Computed values

Formula, Symmetry, Theory, Result
RhPt2Ge3, R-3c, DFT (r2SCAN), volume-specific absorption cross-section σ_abs/V of a small sphere in H₂O (400–700 nm) 17 μm²/μm³; volume-specific absorption cross-section σ_abs/V of a small sphere in H₂O (700–1350 nm) 7.3 μm²/μm³
Mn3FeN4, I-42m, DFT (r2SCAN), reflectance trough wavelength 650 nm; reflectivity at the dip wavelength 40 %